Crystal	Space group	Functional	Result
BaAl2ZrO6	P4/mmm	MACE-MPA-0+D3(BJ) (machine-learned potential)	cell volume V (10 atoms) 106.4 Å³; volume per atom 10.64 Å³
NbRuIr2	P4/mmm	r²SCAN	cell volume V 58.99 Å³; number of atoms in the cell 4; volume per atom 14.75 Å³
KMgAs	P4/nmm	r²SCAN	cell volume V (6 atoms) 161.0 Å³
Ga5RuO4	C2/m	r²SCAN	cell volume V (160 atoms) 1915 Å³
ScAgTe$_{2}$	P$\bar{4}$2$_{1}$m	LDA	cell volume V 195.4 Å³; number of formula units Z 2
L12 NiPd$_{3}$	-	LDA	cell volume V 52.94 Å³; number of atoms in the cell 4; volume per atom 13.23 Å³
MgSn$_{2}$Br$_{6}$	C2/m	r2SCAN+rVV10	cell volume V 529.6 Å³; number of atoms in the cell 18
NaBaZrBiO6	F-43m	PBE	cell volume V 592.4 Å³; number of atoms in the cell 40
TaOs$_{2}$Al	Fm$\bar{3}$m	r2SCAN+rVV10	cell volume V (Z = 4) 236.4 Å³
Ca$_{4}$Au	Pm$\bar{3}$m	HISS	cell volume V (Z = 1) 202.4 Å³
CuRhO$_{2}$	P6$_{3}$/mmc	r²SCAN	cell volume V (Z = 2) 93.60 Å³
Ag$_{2}$CdGeO$_{4}$	Pmn2$_{1}$	r²SCAN	cell volume V (Z = 2) 237.6 Å³